With GGA-PBEsol, we obtain for rhombohedral TaIrCoAl [R3m, #160] a formation energy of -0.58 eV/atom.